DFT results

CaY2Ga6 in P6/mmm by r2SCAN meta-GGA => electric field gradient (EFG) V$_{zz}$ at calcium nuclei 0.43 ×10²¹ V/m², EFG asymmetry parameter η at the Ca site 0.00, Ca NQCC (absolute value) 0.427 MHz, Ca NQR frequency ν$_{NQR}$ (highest line) 0.091 MHz, electric field gradient (EFG) V$_{zz}$ at yttrium nuclei 1.43 ×10²¹ V/m², EFG asymmetry parameter η at the Y site 0.00
hexagonal gadolinium silver germanide (GdAgGe) in P$\bar{6}$2m, (11$\bar{2}$1) face, outermost layer 2 Ge, subsurface 2 Gd by r2SCAN meta-GGA => workfunction 3.9 eV
tetragonal lithium gallium chloride (LiGaCl$_4$) in I$\bar{4}$ by DFT (PBEsol) => calculated minimum vertical band gap 4.793 eV
cubic Np-Fe compound NpFe in Fd$\bar{3}$m by r2SCAN meta-GGA => real part of the dielectric function at 633 nm 6.4, optical dielectric constant (imaginary part, 633 nm) 55
monoclinic Pt-In compound Pt$_5$In in C2/m by r2SCAN meta-GGA => calculated band gap with SOC 0.00 eV
tetragonal Al$_2$GeTe in I$\bar{4}$2d by DD-r2SCANH with spin-orbit coupling => DD-r²SCANH direct–fundamental gap difference E$_g$,dir − E$_g$ 0.00 eV
tetragonal Zr-Ir-Au compound Zr$_2$IrAu in P4/mmm by r2SCAN meta-GGA => absorption cross section per particle volume (C$_{abs}$/V) for a small sphere immersed in water, 400 to 700 nm 20 μm²/μm³, absorption cross section per particle volume (C$_{abs}$/V) for a small sphere immersed in water, 700 to 1350 nm 4.1 μm²/μm³
orthorhombic strontium zinc phosphide (Sr$_2$ZnP$_2$) in Ibam by r2SCAN+rVV10 => Zn–P nearest-neighbor distance 2.47 Å, Sr–Zn nearest-neighbor distance 3.07 Å